r2SCAN+rVV10 predicts that C12H22Co5O14 (space group P-1) has a m$_e$* (16° from [110]) of 24 m_0 and a m$_e$* (10° from [1$\bar{1}$0]) of 40 m_0.

r2SCAN+rVV10 gives AgSbS (space group Pnma) a b-axis electron effective mass of 0.21 m_0, an electron effective mass along the c axis of 0.58 m_0 and a m$_e$* along a of 2.5 m_0.